First-principles data

Formula  System  Theory  Remark  Result
monolayer GaTe on VS2  -  r2SCAN+rVV10 with HSE06 band edges  this method failed a lab check: a barrier's change between two contacts, against spectra  n-type Schottky barrier height 1.61 eV; p-type Schottky barrier height 0.517 eV
Mo_Ti at the C49-TiSi2(010)/Si(001) interface  1.69×10¹⁴ per cm²  DFT-HSE06  an idealized interface; the same calculation in r2SCAN failed its lab check  barrier height for electrons (Φ_B,n) 0.50 eV; hole Schottky barrier height 0.65 eV
1L WS2 contacted by Td-WTe2  -  r2SCAN+rVV10 with HSE06 band edges  this method failed a lab check: a barrier's change between two contacts, against spectra  n-type Schottky barrier height 0.852 eV; p-type Schottky barrier height 1.21 eV
1L α-In2Se3 (octahedral In down) contacted by TiSe2  -  r2SCAN+rVV10 with HSE06 band edges  this method failed a lab check: a barrier's change between two contacts, against spectra  n-type Schottky barrier height 0.127 eV; p-type Schottky barrier height 1.41 eV
1L MoSe2 contacted by Pt(110)  -  r2SCAN+rVV10 with HSE06 band edges  this method failed a lab check: a barrier's change between two contacts, against spectra  n-type Schottky barrier height 0.933 eV; p-type Schottky barrier height 0.872 eV
PtSb(10-10) [P6_3/mmc]/ZnSe(110) [F-43m]  -  r2SCAN+rVV10 with HSE06 band edges  this method failed a lab check: a barrier's change between two metals on one substrate  n-type Schottky barrier height 1.25 eV; p-type Schottky barrier height 1.09 eV
Sc0.8Hf0.2O1.37N0.15 on top of GaN  -  r2SCAN with hybrid band edges  a learned potential made the glass; this method failed a lab check: barrier for electrons  electron barrier from the semiconductor into the insulator 1.64 eV
Cd on SiGe(110)  -  r2SCAN with HSE06 band edges  -  n-type Schottky barrier height 0.859 eV; p-type Schottky barrier height 0.175 eV
P63/mmc AuSn(0001) on Pmc21 AlGaN2(100) [wurtzite (11-20)]  -  r2SCAN+rVV10 with HSE06 band edges  this method failed a lab check: a barrier's change between two metals on one substrate  n-type Schottky barrier height 1.79 eV; p-type Schottky barrier height 2.60 eV
HfSi contact on Si(111), with segregated Te  -  r2SCAN with HSE06 band edges  this method failed its lab check  n-type Schottky barrier height 0.04 eV; p-type Schottky barrier height 1.08 eV
BaMoO3(100) [Pm-3m]/SrO2(001) [I4/mmm]  -  r2SCAN+rVV10 with HSE06 band edges  this method failed a lab check: a barrier's change between two metals on one substrate  n-type Schottky barrier height 3.66 eV; p-type Schottky barrier height 1.05 eV
1L WSi2N4 contacted by ZrTe2  -  r2SCAN+rVV10 with HSE06 band edges  this method failed a lab check: a barrier's change between two contacts, against spectra  n-type Schottky barrier height 1.987 eV; p-type Schottky barrier height 0.707 eV